Simulation summary

PBEsol predicts that HgTe [I-4m2, tetragonal] has a unit cell volume of 106.7 Å³ and a number of atoms in the cell of 4. PBE predicts that C40 NbSi2 [P6222] has a unit cell volume of 132.4 Å³ and a number of atoms in the cell of 9. PBE predicts that Na3Ag2 [P4/mmm, tetragonal] has a volume of the unit cell of 250.7 Å³ and a number of formula units Z of 2. AM05 predicts that Sc5Ga3 [P63/mcm] has a volume of the unit cell (16 atoms) of 326.4 Å³. LDA gives SnZnS2 [P-6m2] a cell volume (Z = 2) of 207.3 Å³. r2SCAN gives HgSiO2 [Fd-3m, cubic] a volume of the conventional unit cell of 432.6 Å³, a number of formula units Z of 8 and a volume per atom of 13.52 Å³. r2SCAN+rVV10 gives BaCu2Te2 [Pnma, orthorhombic] a volume of the unit cell (Z = 4) of 506.6 Å³. MACE-MPA-0 (machine-learned potential) gives Ga4P2NAs [Ima2, orthorhombic] a unit-cell volume (32 atoms) of 608.2 Å³. PBEsol gives antifluorite Mg2Ge a cell volume V (Z = 4) of 258.3 Å³ and a volume per atom of 21.52 Å³. PBEsol predicts that Pt2Cu [R-3m, rhombohedral] has a unit-cell volume (hexagonal axes, Z = 3) of 126.0 Å³. MACE-MPA-0 (machine-learned potential) gives Mg6HgS7 [R-3m, rhombohedral] a cell volume V (hexagonal axes) of 776.6 Å³ and a number of atoms in the cell of 42. r2SCAN predicts that beta-TeO3 has a cell volume V (hexagonal axes) of 277.0 Å³, a number of formula units Z of 6 and a volume per atom of 11.54 Å³. PBE gives BaRu2Ge2 [I4/mmm] a cell volume V of 214.8 Å³ and a number of atoms in the cell of 10. PBEsol gives Ti2V2C3 [R3m, rhombohedral] a unit cell volume (hexagonal axes) of 218.0 Å³, a number of atoms in the cell of 21 and a volume per atom of 10.38 Å³. r2SCAN+rVV10 predicts that C2H3N3OS [P-1, triclinic] has a cell volume (60 atoms) of 634.8 Å³. PET-MAD-S 1.6 (machine-learned potential) predicts that ordered FrZn0.5Cd0.5I3 [P-3m1, trigonal] has a unit cell volume of 416.2 Å³ and a number of atoms in the cell of 10. r2SCAN gives KNaSb2O6 [R-3, rhombohedral] a cell volume V (hexagonal axes) of 850.2 Å³, a number of formula units Z of 6 and a volume per atom of 14.17 Å³. HSE06 predicts that PbBrI [P-62m] has a volume of the conventional unit cell of 292.6 Å³, a number of formula units Z of 3 and a volume per atom of 32.51 Å³. r2SCAN predicts that TiS [P-62m, hexagonal] has a unit-cell volume (Z = 3) of 101.0 Å³. r2SCAN predicts that Ga4BSb5 [I-4m2, tetragonal] has a cell volume of 530.0 Å³ and a number of atoms in the cell of 20. PBE predicts that TaTiCrC [P-3m1] has a cell volume of 104.5 Å³ and a number of formula units Z of 2. r2SCAN gives HoFe3Ge2 [P6_3/mmc, hexagonal] a cell volume V of 188.6 Å³ and a number of atoms in the cell of 12. rigid-ion Morse (force field) predicts that GeSi3O8 [P-4] (remark: doubtful) has a cell volume (12 atoms) of 215.1 Å³. LDA predicts that Pb4SSe2Te [R3m] has a cell volume V (hexagonal axes) of 675.6 Å³, a number of atoms in the cell of 24 and a volume per atom of 28.15 Å³.